First-principles data

With hybrid DFT (HSE06), we obtain for tetragonal In2Sb4SnZn [I-42m, No. 121] a complexity factor of the electrons in HSE06 of 0.6, an electron mass in HSE06, in the lightest direction of 0.02 mₑ, an electron mass in HSE06, in the heaviest direction of 0.02 mₑ, a least vertical distance from the electrons' band to the next, near its edge, in HSE06 of 1.17 eV, an assured complexity factor of the electrons in HSE06 of 0.6 and an assured density-of-states mass of the electrons in HSE06 of 0.01 mₑ.
With DFT (r2SCAN), we obtain for ZnZr8N4 [I4/m] a states at the Fermi level of 0.59 per eV per atom.
With HSE06+BSE, we obtain for tetragonal Ba2F6Mg [I4/mmm, No. 139] ((001) in-plane biaxial strain of +0.75%) (remark: doubtful: the reference from which the result counts may be unsound) a binding energy of the lowest direct exciton of 1.200 eV.
Calculations on holes in InAl3As4 [P-43m] with r²SCAN + SOC yield a highest power factor over relaxation time (300 K) of 10 ×10¹⁰ W/(m K² s), a highest power factor over relaxation time (600 K) of 38 ×10¹⁰ W/(m K² s) and a highest power factor over relaxation time (900 K) of 74 ×10¹⁰ W/(m K² s).
Calculations on RbInS2 [C2/c] (on the r2SCAN+rVV10 structure) with B3LYP yield a computed band gap of 3.5 eV.
Calculations on orthorhombic Al3Pt4Sc2 [Cmce, No. 64] with DFT (r2SCAN) yield a volume of 17 Å³/atom.
With r²SCAN+rVV10 with HSE06 band edges, we obtain for Fm-3m CaS(100) on P-3m1 Sm2O2S(0001) (remark: 4f levels left out) a valence offset (film less substrate) of 0.531 eV and a conduction offset (film less substrate) of -0.00617 eV.
With DFT (r2SCAN), we obtain for hexagonal Ca3O5Si [P6_3mc, No. 186] a powder d of 0.67 pm/V, a largest d with pump and harmonic polarised alike of 0.95 pm/V and a Miller ratio of 0.082 pm/V.
Calculations on free holes in orthorhombic I3PbTl [Cmcm, No. 63] with r²SCAN + SOC yield a Seebeck coefficient at 300 K (doping 1e+18 per cm³) of 524 μV/K, a Seebeck coefficient at 300 K (doping 1e+19 per cm³) of 334 μV/K, a Seebeck coefficient at 300 K (doping 1e+20 per cm³) of 176 μV/K and a Seebeck coefficient at 300 K (doping 1e+21 per cm³) of 51 μV/K.
Calculations on hexagonal NiPPr [P6_3/mmc, No. 194] with hybrid DFT (HSE06) (remark: 4f levels left out) yield a computed band gap of 0.0 eV.
With DFT (LDA), we obtain for trigonal Co6Ge4Pt [P3m1, No. 156] ((0001) in-plane biaxial strain of -3%) a density of states within about 0.4 eV of the Fermi level of 1.137 states/eV per atom, a spin polarisation near the Fermi level of -15.51 % and a largest spin moment on one atom of 0.504 μB.
With DFT (r2SCAN), we obtain for tetragonal ordered Ba0.0625Sr0.9375 [P4/mmm, No. 123] a mean Bader charge (Ba) of 0.47 e and a mean Bader charge (Sr) of -0.03 e.
Calculations on the Rh(111)–β-YF3-type YF3(010) interface with r²SCAN+rVV10 (remark: this method failed a lab check: a work of adhesion's change between two substrates) yield a work of separation of 0.38 J/m², a work of adhesion (at most twice the metal's surface energy) of 0.38 J/m² and a contact angle of 149 degrees.
Calculations on rhombohedral Mn3Na4S8Ti [R-3m, No. 166] with hybrid DFT (HSE06) yield a computed band gap of 0.0 eV.
With DFT (r2SCAN), we obtain for CaRh2IrC [P4/mmm] a states at the Fermi level of 0.68 per eV per atom.
In experiments on S (orthorhombic, Fddd), the bulk modulus is 7.7 GPa. With r²SCAN+D3(BJ), we obtain for orthorhombic S [C222_1, No. 20] (remark: doubtful: it relaxed to a cell whose proportions differ from the given one's by over 8%) a bulk modulus of 11 GPa.